Computed values

formula	space group	functional	small-sphere absorption in water over the 400–700 nm range [μm²/μm³]	small-sphere absorption in water over the 700–1350 nm range [μm²/μm³]
TaSeS	#160	r²SCAN+rVV10	5.6	2.6
MgAg4	Immm	r²SCAN	29	0.84
Au2RhFe	#99	r²SCAN	15	4.0
Rh2Ca	#194	r²SCAN	15	4.2